HSE06 predicts that Si2CGe in Pmm2 (-1.5% uniaxial strain along [010]) has a stress along the uniaxial loading direction (positive for tension) of -3.464 GPa.